{"compound": "hexagonal Pd₂Ge(10-11)/cubic TaN(100) stack, lattice match 2", "method": "r²SCAN+rVV10", "work of separation [J/m²]": 1.95, "d_min (film–substrate) [angstrom]": 2.19, "work function of Pd₂Ge minus that of TaN [eV]": 1.49}
{"compound": "Mg3PtAl3Sn2", "space_group": "P-62m", "method": "r2SCAN meta-GGA", "mean Bader effective charge QB of Mg [e]": 1.58, "mean Bader effective charge QB of Pt [e]": -4.48, "mean Bader effective charge QB of Al [e]": 1.44, "mean Bader effective charge QB of Sn [e]": -2.29}
{"compound": "orthorhombic Sr₂Ir₅Ga₄", "space_group": "Fmmm", "system": "Ir-193 Mossbauer data", "method": "r2SCAN meta-GGA", "mean isomer shift δ with respect to metallic iridium [mm/s]": -0.13}
{"compound": "monoclinic La₂CuMnO₆", "space_group": "C2/m", "method": "r²SCAN+U", "formation energy from the elements [eV atom⁻¹]": -2.71}
{"compound": "Cr2UO6", "space_group": "P-31m", "system": "at 600 K", "method": "r²SCAN+U", "intragranular κ_lat along the a axis (grain size 100 nm) [W/m·K]": 7.4, "lattice thermal conductivity κL of an individual 100 nm crystallite along the b axis [W/m·K]": 7.4, "intragrain lattice thermal conductivity along c for a grain size of 100 nm [W/m·K]": 7.7}
{"compound": "tetragonal La₂Pd₅Sn₂", "space_group": "P4/mmm", "method": "r2SCAN meta-GGA", "density of states at the Fermi level with spin-orbit coupling [per eV per atom]": 0.47}
{"compound": "tetragonal Sr₂Cu₆Ge₂P₃", "space_group": "I4/mmm", "method": "r2SCAN meta-GGA", "formation energy from the elements [eV atom⁻¹]": -0.44}
{"compound": "Ag18Bi5RhSe18", "space_group": "P1", "method": "HSEsol", "volume [Å^3/atom]": 23.7}
{"compound": "monoclinic MgY₃Cu₈", "space_group": "Cm", "system": "neutral copper vacancy (V_{Cu}) (site 4 of 4), 36-atom simulation cell", "method": "r2SCAN meta-GGA", "mean density of states in a window of roughly ±0.4 eV centred on EF [states/eV per atom]": 0.571}
{"compound": "triclinic C₃H₇O₈Yb", "space_group": "P-1", "method": "r²SCAN+rVV10", "effective hole mass along a direction tilted 13° from the normal to the b–c plane [m_0]": 33, "mh* at 14° from [01−1] [m_0]": 44}
{"compound": "cubic NbO", "space_group": "Pm-3m", "system": "chlorine-for-oxygen substitution (Cl_{O}), 1-in-12 replacement", "method": "PBEsol+DMFT", "largest paramagnetic-state d-shell local moment at long times [Bohr magnetons]": 0.198, "largest instantaneous d-electron local moment [Bohr magnetons]": 1.632}
{"compound": "Pd3In", "space_group": "Pm-3m", "system": "+2% uniaxial strain along [001], other dimensions held", "method": "mBEEF", "mean density of states in a window of roughly ±0.2 eV centred on EF [states/eV per atom]": 0.791, "⟨vF⟩ [10⁵ m/s]": 3.663, "E_strain [meV atom⁻¹]": 3.227, "uniaxial normal stress (compression negative) [GPa]": 3.214}
{"compound": "Hf2TaWSi2", "space_group": "P21/m", "system": "4 + 4 superlattice", "method": "DFT (PBEsol)", "formation energy from the elements [eV atom⁻¹]": -0.72}
{"compound": "CdCl2-type CdBr₂", "space_group": "R-3m", "method": "r²SCAN+rVV10", "electron DOS effective mass [m_0]": 0.29, "effective density of states in the conduction band at 300 K [per cm³]": 3.8e+18, "gap to the next-higher conduction band [eV]": 2.41, "mh* [m_0]": 1.4, "density-of-states mass md* for holes [m_0]": 8.8, "effective valence band density of states (300 K) [per cm³]": 6.5e+20}
{"compound": "trigonal Cd₃Zn₅S₆Te₂", "space_group": "P3m1", "method": "SevenNet-0+D3(BJ) (machine-learned potential)", "volume [Å^3/atom]": 23.6}
{"compound": "rhombohedral Fe₅Be₁₉Al₅B", "space_group": "R3m", "method": "r2SCAN meta-GGA", "magnetic moment [μ_B/atom]": 0.00}